Calculated properties

Calculations on TiAt2 (space group P-3m1) with r2SCAN+rVV10 (remark: One compound that might be among its lowest competing phases, Ti7At16 (structure by analogy, space group Pnnm, with 46 atoms in its primitive cell), went uncalculated, so the energy above the hull may be too low) yield a ΔE_hull of 0.0 meV atom⁻¹.
With r2SCAN+rVV10, we obtain for C12H8F2N2 (space group P2_1/c) a ΔE_hull of 386 meV atom⁻¹, a cohesive energy Ec of 5.20 eV per atom and a density ρ of 1.58 g/cm^3.
With DFT (r2SCAN), we obtain for Cu2Mg(PO4)2 (space group P1) a ΔE_hull of 4 meV atom⁻¹, a cohesive energy Ec of 5.06 eV per atom and a density ρ of 3.98 g/cm^3.
Calculations on SrLa3MgAlO8 (space group Amm2) with DFT (r2SCAN) yield a ΔE_hull of 5 meV atom⁻¹, a cohesive energy Ec of 6.43 eV per atom and a density ρ of 6.17 g/cm^3.
With r2SCAN+rVV10, we obtain for TlHgBrF2 (space group P2_1/m) a ΔE_hull of 18 meV atom⁻¹, a cohesive energy Ec of 2.69 eV per atom, a density ρ of 8.03 g/cm^3 and a ΔHf (incl. SOC) of -1.378 eV per atom.
Calculations on AgIn2SbO6 (space group R3) with DFT (r2SCAN) yield a ΔE_hull of 66 meV atom⁻¹, a cohesive energy Ec of 4.19 eV per atom, a density ρ of 7.07 g/cm^3 and a ΔHf (incl. SOC) of -1.458 eV per atom.
Calculations on C16H17NO3 (space group P-1) with r2SCAN+rVV10 yield a ΔE_hull of 146 meV atom⁻¹, a cohesive energy Ec of 4.99 eV per atom and a density ρ of 1.41 g/cm^3.
Calculations on K3U2VTe6 (space group C2/m) with r2SCAN+rVV10 yield a ΔE_hull of 11 meV atom⁻¹, a cohesive energy Ec of 4.02 eV per atom, a density ρ of 5.69 g/cm^3 and a ΔHf (incl. SOC) of -1.109 eV per atom.